DFT results

HfW$_{3}$N$_{2}$ (P4mm) by HSE06 -> unit-cell volume (Z = 1) 74.82 Å³
Ba$_{2}$MgSb$_{2}$ (P-3m1) by LDA -> unit-cell volume 183.0 Å³, number of atoms in the cell 5, volume per atom 36.60 Å³
Ba$_{3}$SrCaO$_{5}$ (Cm) by HSE06 -> unit-cell volume 377.8 Å³, number of atoms in the cell 20, volume per atom 18.89 Å³
YFeC (Imma) by r2SCAN -> unit-cell volume (12 atoms) 190.3 Å³, volume per atom 15.86 Å³